Simulation summary

Crystal; Symmetry; Method; Result
Ir5TaSc4; P4/mmm; DFT (r2SCAN); "mean Bader basin volume (Sc) 9.5 Å³; mean Bader basin volume (Ta) 12.5 Å³; mean Bader basin volume (Ir) 23.1 Å³"
Al2GaAg3; Pmmn; DFT (r2SCAN); "mean Bader basin volume (Ag) 19.1 Å³; mean Bader basin volume (Ga) 16.9 Å³; mean Bader basin volume (Al) 12.4 Å³"
TcHfBa2O6; Fm-3m; DFT (r2SCAN); "mean Bader basin volume (Ba) 21.4 Å³; mean Bader basin volume (Hf) 9.8 Å³; mean Bader basin volume (Tc) 10.4 Å³; mean Bader basin volume (O) 12.6 Å³"
C16H14Cl3N3O; P-1; r²SCAN+rVV10; "mean Bader basin volume (C) 10.0 Å³; mean Bader basin volume (H) 5.1 Å³; mean Bader basin volume (O) 20.6 Å³; mean Bader basin volume (N) 13.2 Å³; mean Bader basin volume (Cl) 31.3 Å³"
Zn2AgTa; P4/mmm; DFT (r2SCAN); "mean Bader basin volume (Ta) 16.9 Å³; mean Bader basin volume (Ag) 17.3 Å³; mean Bader basin volume (Zn) 14.2 Å³"
NdB4; P4/mbm; DFT (r2SCAN); "mean Bader basin volume (Nd) 17.5 Å³; mean Bader basin volume (B) 9.1 Å³"
CuLuSrSe3; Cmcm; DFT (r2SCAN); "mean Bader basin volume (Sr) 19.3 Å³; mean Bader basin volume (Lu) 14.2 Å³; mean Bader basin volume (Cu) 14.2 Å³; mean Bader basin volume (Se) 31.6 Å³"
V2Hf; I4/mmm; DFT (r2SCAN); "mean Bader basin volume (Hf) 18.1 Å³; mean Bader basin volume (V) 16.9 Å³"